First-principles data

HgAsP (R3m) by r2SCAN+rVV10 -> electron density-of-states effective mass 0.78 mₑ, conduction-band effective DOS at 300 K 1.7e+19 cm^-3, gap to the next-higher conduction band 1.39 eV, valence-band hole effective mass 0.32 mₑ, density-of-states mass m$_d$* for holes 1.9 mₑ, effective DOS N$_v$ (T = 300 K) 6.7e+19 cm^-3